Simulation summary

According to r²SCAN, intermetallic Pd8GaBi2 (C2/m) has an energy above the hull (EAH) of 41 meV atom⁻¹, a cohesive energy E_c of 3.96 eV atom⁻¹, a total density of states (TDOS) at E_F of 0.35 per eV per atom, an unrenormalized Sommerfeld coefficient γ_0 of 9.2 mJ/(mol K²), a volumetric mass density of 11.92 g/cm³ and a heat of formation with spin-orbit effects included of -0.272 eV atom⁻¹. At the PBEsol+DMFT level, TiPt2Zn2 (C2/m) shows a Sommerfeld coefficient γ of 7.805 mJ/(mol K²).